First-principles data

DFT (r2SCAN) predicts that Ga₂Pd₄YCa (P6̄m2) has a states at the Fermi level per eV per atom of its element (Ca 3d) of 0.31, a states at the Fermi level per eV per atom of its element (Y 4d) of 0.67, a states at the Fermi level per eV per atom of its element (Pd 4d) of 0.18, a states at the Fermi level per eV per atom of its element (Ga 4s) of 0.054 and a states at the Fermi level per eV per atom of its element (Ga 4p) of 0.67.

r2SCAN with HSE06 band edges predicts that the ScIr/c-BN (001) interface (remark: this method failed its lab check) has an electron barrier of 3.25 eV and a hole barrier of 2.53 eV.

DFT (r2SCAN) gives SnSrSiS₄ (P2₁/m) a gap slope with pressure of 10.0 meV/GPa, a calculated gap slope with log volume of -0.30 eV, a calculated least direct gap slope with log volume of -1.30 eV and a hydrostatic bulk modulus of 29.8 GPa.

r2SCAN+U predicts that NpNi₂NaO₆ (R3) has an energy above hull of 116 meV/atom, a density of 6.72 g/cm³ and a formation energy with spin-orbit coupling of -2.038 eV/atom.